Calculated properties

a (100)-oriented half-Heusler ScNiBi surface (#216) (spin-paired calculation) was studied in r2SCAN (remark: may be polar), where its surface energy equals 1.40 J/m².

Within r2SCAN, a (010)-oriented Mg5NbRh6 surface (#65) is found to have a surface energy of 1.56 J/m².

Within r2SCAN, a (130)-oriented LiCdTeBr surface (#31) is found to have a surface energy of 0.17 J/m².

Within r2SCAN+rVV10, a (10-12)-oriented WC-type HfS surface is found to have a surface energy of 2.01 J/m².

Within optB88-vdW, a (110)-oriented Au4Ag3Al surface (#123) (film thickness 6.3 Å) (remark: doubtful: it includes the strain energy of another functional's geometry) is found to have a surface energy of 1.03 J/m².

Within HSE06, a (110)-oriented Ti2MoPd surface (#225) (film thickness 4.4 Å) (remark: doubtful: it includes the strain energy of another functional's geometry) is found to have a surface energy of 2.23 J/m².

a (01-15)-oriented CuPt-ordered Ga2AsP surface (#160) was studied in r2SCAN+rVV10 (remark: may be polar), where its surface energy equals 1.20 J/m².

a (110)-oriented TaRh8 surface (#139) (film thickness 11.4 Å) was studied in PBEsol, where its surface energy equals 2.65 J/m².

Within r2SCAN+U, the (100) surface of MnO2 (I4/m) is found to have a surface energy of 1.02 J/m².

a (001)-oriented CaCu4P3 surface (#123) (terminated by a half layer of Ca over P) was studied in r2SCAN, where its surface energy equals 1.00 J/m².

Within r2SCAN, a (011)-oriented Zn24Cr7UN32 surface (#8) (spin-paired calculation) is found to have a surface energy of 1.02 J/m².

a (100)-oriented V3Mn2Ru surface (#123) (terminated by a half layer of V over Mn2Ru) was studied in r2SCAN, where its surface energy equals 2.52 J/m².

Within r2SCAN, a (20-21)-oriented V2GeC surface (#194) is found to have a surface energy of 2.00 J/m².

a (111)-oriented Ta13W3 surface (#38) was studied in r2SCAN+rVV10, where its surface energy equals 3.05 J/m².

Within r2SCAN+rVV10, the (110) surface of Ta3Nb (Fm-3m) is found to have a surface energy of 2.77 J/m².

Within r2SCAN, a (10-11)-oriented Ca3Nb2O8 surface (#166) is found to have a surface energy of 0.60 J/m².

The (001) surface of KPb2Br5 (I4/mcm) (ending in half a plane of K over 2 Br) was studied in r2SCAN+rVV10, where its surface energy equals 0.22 J/m².

The (001) surface of CuZn2P2O8 (P-1) (12.3 Å film) was studied in r2SCAN+D3(BJ), where its surface energy equals 0.56 J/m².

a (103)-oriented Mg2Pt2Ga surface (#71) was studied in r2SCAN, where its surface energy equals 1.21 J/m².

a (010)-oriented Ta3SnB surface (#63) was studied in r2SCAN, where its surface energy equals 0.29 J/m².

The (11-20) surface of ZnBeS2 (R3m) was studied in r2SCAN, where its surface energy equals 0.50 J/m².

Within r2SCAN, a (0001)-oriented Ba3NiSb2O9 surface (#164) is found to have a surface energy of 1.00 J/m².

Within r2SCAN+rVV10, a (111)-oriented rock-salt YTe surface (#225) (terminated by a half layer of Y over Te) is found to have a surface energy of 1.11 J/m².

a (110)-oriented Sc4Ni5Zn surface (#123) (film thickness 6.6 Å) was studied in HSE06 (remark: doubtful: it includes the strain energy of another functional's geometry), where its surface energy equals 1.37 J/m².

The (201) surface of BaSr8La3O12 (P4/mmm) was studied in r2SCAN, where its surface energy equals 0.57 J/m².

a (100)-oriented HfTiZnGa surface (#119) (film thickness 4.1 Å) was studied in r2SCAN, where its surface energy equals 1.78 J/m².

Within r2SCAN, a (100)-oriented ZrMoSi surface (#62) (terminated by Si over Mo) is found to have a surface energy of 2.76 J/m².

a (100)-oriented La4SbO4I surface (#10) was studied in r2SCAN+D4, where its surface energy equals 0.58 J/m².

Within r2SCAN, the (011) surface of K4P2S6·4H2O (P21/c) (ending in H over O) is found to have a surface energy of 0.21 J/m².

Within r2SCAN+rVV10, a (110)-oriented CsPb2I5 surface (#140) is found to have a surface energy of 0.26 J/m².

Within r2SCAN, the (110) surface of Mn3Fe (Pmmm) is found to have a surface energy of 1.77 J/m².

Within r2SCAN, a (001)-oriented Ba2CuSi2O7 surface (#113) (terminated by 2 Ba over 2 O) is found to have a surface energy of 0.91 J/m².